DFT results

Crystal, Symmetry, Functional, Result
Ti6CoZn5, "Immm, orthorhombic", r2SCAN meta-GGA, EFG tensor eigenvalue Vzz for Co 1.15 ×10²¹ V/m²; EFG asymmetry (Co) 0.13; magnitude of the Co quadrupole coupling constant 11.7 MHz; highest Co NQR frequency 2.49 MHz
Ag5BiS6, "C2/m, monoclinic", r2SCAN meta-GGA, EFG tensor eigenvalue Vzz for Bi -11.8 ×10²¹ V/m²; EFG asymmetry (Bi) 0.30; magnitude of the Bi quadrupole coupling constant 120 MHz; highest Bi NQR frequency 19.8 MHz
Y6RhS5, "C2/m, monoclinic", r2SCAN meta-GGA, EFG tensor eigenvalue Vzz for Rh 2.32 ×10²¹ V/m²; EFG asymmetry (Rh) 0.41
C24H18CuN8O2, "P-1, triclinic", r2SCAN+rVV10, EFG tensor eigenvalue Vzz for Cu -7.02 ×10²¹ V/m²; EFG asymmetry (Cu) 0.22; magnitude of the Cu quadrupole coupling constant 37.3 MHz; highest Cu NQR frequency 18.8 MHz; EFG tensor eigenvalue Vzz for O -18.0 ×10²¹ V/m²; EFG asymmetry (O) 0.26
Mg2TiIr5B2, "P4/mbm, tetragonal", r2SCAN meta-GGA, EFG tensor eigenvalue Vzz for Mg -0.35 ×10²¹ V/m²; EFG asymmetry (Mg) 0.26; magnitude of the Mg quadrupole coupling constant 1.69 MHz; highest Mg NQR frequency 0.501 MHz; EFG tensor eigenvalue Vzz for Ti -2.25 ×10²¹ V/m²; EFG asymmetry (Ti) 0.00
magnesium acetylide, "P4_2/mnm, tetragonal", r2SCAN meta-GGA, EFG tensor eigenvalue Vzz for Mg -4.81 ×10²¹ V/m²; EFG asymmetry (Mg) 0.44; magnitude of the Mg quadrupole coupling constant 23.1 MHz; highest Mg NQR frequency 6.70 MHz; EFG tensor eigenvalue Vzz for C -6.80 ×10²¹ V/m²; EFG asymmetry (C) 0.04
C8H5F2N3S, P21/c, r2SCAN+rVV10, EFG tensor eigenvalue Vzz for S 16.4 ×10²¹ V/m²; EFG asymmetry (S) 0.87; magnitude of the S quadrupole coupling constant 27.6 MHz; highest S NQR frequency 15.4 MHz
CaAu12In6, R-3, r2SCAN meta-GGA, EFG tensor eigenvalue Vzz for Ca 3.60 ×10²¹ V/m²; EFG asymmetry (Ca) 0.00; magnitude of the Ca quadrupole coupling constant 3.55 MHz; highest Ca NQR frequency 0.760 MHz; EFG tensor eigenvalue Vzz for In -13.0 ×10²¹ V/m²; EFG asymmetry (In) 0.93